First-principles data

Task: estimate the PBEsol+DMFT result for Co₂Ag in I4/mmm.
Answer: max. long-lived d moment (PM state) 1.066 μB, largest instantaneous d-electron local moment 1.683 μB and quasiparticle mass enhancement 3.254